Computed values

| Crystal | Symmetry | System | Method | Remark | r²SCAN+U emission energy Eem of Mn²⁺ [eV] |
|---|---|---|---|---|---|
| PbCd2Br6 | R-3m | - | r²SCAN+U, scaled to measurement | - | 1.92 |
| BeN4Si2Zn | I-4, No. 82 | - | r²SCAN+U, scaled to measurement | - | 2.07 |
| Ca3O12SrTi4 | Pm, No. 6 | - | r²SCAN+U, scaled to measurement | relaxed in a mixed state, so perhaps too high | 2.24 |
| F2Mg3O10Si4 | Cc, No. 9 | ion: Mn2+ | r²SCAN+U, scaled to measurement | - | 1.79 |
| Ca6HfO8 | Fm-3m | - | r²SCAN+U, scaled to measurement | - | 2.05 |